First-principles data

- Ag2SnAs2 in P-3m1: SevenNet-0 (machine-learned potential) unit cell volume (5 atoms) 112.8 Å³
- Bi₄Ga₄CdS in R3m, no. 160: r²SCAN+D4 unit cell volume (hexagonal axes) 910.3 Å³, number of atoms in the cell 30, volume per atom 30.34 Å³
- CaLiN in P4₂/mmc, no. 131: DFT (PBEsol) unit cell volume (Z = 2) 90.23 Å³
- InZnGeN₃ in P2₁, no. 4: DFT (r2SCAN) unit cell volume (12 atoms) 151.7 Å³, volume per atom 12.64 Å³
- Sr₅O₄ in P4/nmm, no. 129: r²SCAN+rVV10 unit cell volume 359.5 Å³, number of atoms in the cell 18
- D024 TiPd3 in P63/mmc: MEAM (force field) unit cell volume (Z = 4) 238.7 Å³
- Fe₂Ca₃Si₃O₁₂ in Ia3̄d, no. 230: optB88-vdW unit cell volume (160 atoms) 1781 Å³
- zinc-blende InP in F-43m: Vashishta (force field) unit cell volume 202.1 Å³, number of formula units Z 4
- rhombohedral cesium germanium trichloride in R3m, no. 160: WC unit cell volume (hexagonal axes) 431.5 Å³, number of atoms in the cell 15
- AlWO₄ in P3̄m1, no. 164: SOGGA11 unit cell volume (12 atoms) 208.7 Å³
- bismuth phosphide in Cmc2₁, no. 36: DFT (r2SCAN) unit cell volume (8 atoms) 221.4 Å³, volume per atom 27.68 Å³
- CuRb₂Br₅ in I4mm, no. 107: r²SCAN+rVV10 unit cell volume (Z = 2) 521.3 Å³
- cubic lanthanum titanium trioxide in Pm3̄m, no. 221: DFT (PBEsol) unit cell volume 59.63 Å³, number of atoms in the cell 5
- quartz-type germania: DFT (PBE) unit cell volume 129.3 Å³, number of atoms in the cell 9, volume per atom 14.37 Å³
- NaTi2O4 in Fd-3m: DFT (r2SCAN) unit cell volume 643.4 Å³, number of atoms in the cell 56
- MoCr3Rh4 in I4/mmm: DFT (r2SCAN) unit cell volume (Z = 2) 221.3 Å³, volume per atom 13.83 Å³
- In₅As₂Sb₃ in Imm2, no. 44: DFT (LDA) unit cell volume 627.9 Å³, number of formula units Z 2, volume per atom 31.39 Å³
- AlIn₂P₃ in I4̄m2, no. 119: optB88-vdW unit cell volume (12 atoms) 291.8 Å³
- Ba2CrO3 in Immm: r²SCAN+U unit cell volume 208.6 Å³, number of atoms in the cell 12
- rubidium lithium molybdate in P2₁3, no. 198: DFT (r2SCAN) unit cell volume (Z = 4) 531.4 Å³, volume per atom 18.98 Å³
- PbSr₂BaF₈ in I4/mmm, no. 139: DFT (r2SCAN) unit cell volume (Z = 2) 415.9 Å³, volume per atom 17.33 Å³
- MoUB₄ in P6/mmm, no. 191: DFT (r2SCAN) unit cell volume (6 atoms) 59.10 Å³
- SrHF in F-43m: optB86b-vdW unit cell volume 196.0 Å³, number of formula units Z 4
- pyrite-type CdSe₂ in Pa3̄, no. 205: DFT (PBE) unit cell volume (12 atoms) 307.3 Å³
- Ce₂N₂Te in C2/m, no. 12: r²SCAN+rVV10 unit cell volume (30 atoms) 610.5 Å³
- Li₃Fr₂I₂Br₃ in C2/m, no. 12: r²SCAN+SOC unit cell volume 712.5 Å³, number of atoms in the cell 20, volume per atom 35.63 Å³
- In₃Ag₂ in C2/m, no. 12: SevenNet-0 (machine-learned potential) unit cell volume 228.3 Å³, number of formula units Z 2
- NaIBr₂ in C2/m, no. 12: BLYP unit cell volume 336.5 Å³, number of formula units Z 2
- Pt₂NbMg in P4/mmm, no. 123: DFT (r2SCAN) unit cell volume (Z = 1) 63.29 Å³
- Zr3TaB6 in Amm2: DFT (PBE) unit cell volume 222.2 Å³, number of formula units Z 2
- ZnPb3Se2Te2 in R3m: DFT (PBEsol) unit cell volume (hexagonal axes, 24 atoms) 677.4 Å³
- Ir₂Co₇Y₃ in R3̄m, no. 166: hybrid DFT (HSE06) (remark: doubtful) unit cell volume (hexagonal axes, 36 atoms) 591.5 Å³